Calculated properties

A neutral missing Sn atom in L12 Pt3Sn (at the Sn-rich extreme) was studied in r²SCAN, where its formation energy equals 2.3 eV.
Within r2SCAN with HSE06 band edges, a missing O atom in LaBiCu2O2S2 (P4mm, #99) (optimal growth conditions for forming the defect) (remark: further charges may be stable) is found to have a formation energy with Fermi level in mid gap of 1.66 eV.
Within HSE06, BaSr3Sn4O12 (Pm, #6) is found to have a magnetic moment of 0.0 μB/atom.
Within r²SCAN, the random-alloy phase of SrRuSbO6 (P-31m, #162) is found to have a density of 5.28 g/cm³.
Within r2SCAN+U, MnFeF6 (C2/c) is found to have a calculated band gap of 1.6 eV.
Within r²SCAN, NiCuGa (Cm, #8) is found to have an interband ε2 (0.5 eV) of 56, an interband ε2 (0.75 eV) of 25, an interband ε2 (1 eV) of 15, an interband ε2 (1.25 eV) of 10, an interband ε2 (1.5 eV) of 11 and an interband ε2 (2 eV) of 9.9.
Within LDA, Cd4SnSe2Te3 (R3m, #160) (remark: doubtful: it includes the strain energy of another functional's geometry) is found to have a formation energy of -0.3 eV/atom.
Within r2SCAN+rVV10, MgAl2Te4 (R-3m, #166) is found to have a bulk modulus of 29 GPa.
A sheet of Hf4VS8Se2 (Cm) (1 layer) was studied in r2SCAN+D3(BJ), where its cleavage energy equals 0.3 J/m2.
monoclinic Hf2Te (001) on top of fcc Cu (110), lattice match 2 was studied in r2SCAN+rVV10, where its work of separation equals 1.86 J/m², its shortest distance across equals 2.62 Å and its contact potential equals -1.11 eV.
KTl(SeH)2 (I4/m, #87) was studied in r²SCAN, where its band centre from the valence band top (filled shells, H 1s) equals -4.45 eV, its electrons per atom (filled shells, Se 4p) equals 4.7 and its band centre from the valence band top (filled shells, Se 4p) equals -1.72 eV.
RbCrPuO6 (P21, #4) was studied in r2SCAN+U, where its mean Bader charge (Rb) equals 0.92 e, its mean Bader charge (Cr) equals 2.18 e, its mean Bader charge (Pu) equals 2.54 e and its mean Bader charge (O) equals -0.94 e.
Within r²SCAN, Sr2Pd6InGe (C2/m) is found to have an absorption of a small sphere in water (400 to 700 nm) of 18 μm²/μm³ and an absorption of a small sphere in water (700 to 1350 nm) of 7.8 μm²/μm³.
Within r2SCAN+rVV10 with HSE06 band edges, interstitial La in KLaTe2 (R-3m) (remark: further charges may be stable) is found to have a unpaired electrons (charge +3) of 0.00, a unpaired electrons (charge +2) of 1 and a unpaired electrons (charge +1) of 2.
Mn2PtNi9 (P-3m1, #164) was studied in HSE12, where its density of states within about 0.4 eV of the Fermi level equals 0.238 states/eV per atom, its spin polarisation near the Fermi level equals -30.85 %, its largest spin moment on one atom equals 4.071 μB and its energy of mixing from MnNi3 and PtNi3 in the Pm-3m structure equals -4.093 meV/atom.
Within r²SCAN, Sr2Zn(OH)6 (P21/c) is found to have a rms displacement at 298 K (O, a) of 0.120 Å, a rms displacement at 298 K (O, b) of 0.108 Å, a rms displacement at 298 K (O, c) of 0.108 Å, a rms displacement at 298 K (H, a) of 0.162 Å, a rms displacement at 298 K (H, b) of 0.168 Å and a rms displacement at 298 K (H, c) of 0.151 Å.
Within r²SCAN, Ni2Pd6Cu3 (P-1, #2) is found to have a mean Bader charge (Ni) of 0.32 e, a mean Bader charge (Pd) of -0.21 e and a mean Bader charge (Cu) of 0.21 e.
RbMg3CdSb3 (Pmm2, #25) was studied in r2SCAN+rVV10, where its energy above hull equals 0.0 meV/atom, its cohesive energy equals 2.52 eV/atom, its density equals 4.30 g/cm³ and its formation energy with spin-orbit coupling equals -0.520 eV/atom.
Within r2SCAN+U, Mg2TaMoO6 (P21/m) is found to have a gap slope with pressure of -11.8 meV/GPa, a calculated gap slope with log volume of 2.16 eV, a calculated least direct gap slope with log volume of 1.87 eV, a log moment slope with log volume of 0.19 and a hydrostatic bulk modulus of 183 GPa.
Within r²SCAN, NbMn2Pt3 (P4/mmm) is found to have a magnetic moment of 0.0 μB/atom.
Within r2SCAN+rVV10, cubic ScS (100) on top of tetragonal Th2N2Te (103) (remark: this method failed a lab check: work of separation) is found to have a work of separation of 0.923 J/m².
Sc4NiIrCu2 (R-3m) was studied in r²SCAN (remark: metallic, and in good metals electrons carry most of the heat), where its bulk over shear modulus equals 2.39, its longitudinal sound speed equals 5.11 km/s, its transverse sound speed equals 2.65 km/s, its mean sound speed equals 2.96 km/s, its Debye temperature equals 346 K and its minimum lattice thermal conductivity equals 0.89 W/(m K).
Rb3NaU2S6 (C2/m, #12) was studied in r2SCAN+rVV10, where its volume equals 28 Å³/atom.
Within r2SCAN+rVV10, Rb2NaNpS4 (P2/m, #10) is found to have a magnetic moment of 0.0 μB/atom.
ScGa3Al2 (Cmmm, #65) was studied in r²SCAN, where its states at the Fermi level equals 0.31 per eV per atom.
La2SiP4 (P21/m, #11) was studied in r²SCAN, where its formation energy equals -1.0 eV/atom.
NaFePO4 (Pnma) was studied in r2SCAN+U, where its electrons per atom (filled shells, Fe 3d) equals 6.2, its band centre from the valence band top (filled shells, Fe 3d) equals -3.15 eV, its electrons per atom (filled shells, P 3p) equals 1.1, its band centre from the valence band top (filled shells, P 3p) equals -6.56 eV, its electrons per atom (filled shells, O 2p) equals 5.1 and its band centre from the valence band top (filled shells, O 2p) equals -4.30 eV.
C8H4O4Sn (C2) was studied in HSE06, where its electronic permittivity equals 3.25, its refractive index equals 1.80, its birefringence equals 0.221, its reflectance below the gap equals 0.082 and its electronic polarisability equals 19.2 Å³ per formula unit.
SmNi9In2 (P4/mbm, #127) was studied in r²SCAN (remark: 4f moments left out), where its log moment slope with log volume equals 1.82 and its hydrostatic bulk modulus equals 154 GPa.
The (010) surface of RbC (Pnma, #62) (9.4-Å-thick slab) was studied in HISS+SOC, where its calculated band gap equals 3.6 eV.
Nb3Fe10Ga7 (Immm, #71) was studied in r²SCAN, where its volume equals 13 Å³/atom.
AuRuF6 (R-3) was studied in r²SCAN, where its effective density of valence states at 300 K equals 2.8e+20 per cm³, its distance to the next valence band of its spin equals 0.00 eV and its distance to the valence top of the other spin equals 0.32 eV.